Computed values

When the 237Np Mössbauer spectrum of orthorhombic NpLiRbTe₃ (Cmcm) is calculated with r2SCAN+rVV10, the Np Mössbauer shift δ (w.r.t. NpAl₂) is 5 mm/s.
We ran r2SCAN on the 237Np Mössbauer spectrum of monoclinic NpInBr₄ (C2/c) and found that its Np Mössbauer shift δ (w.r.t. NpAl₂) is 29 mm/s.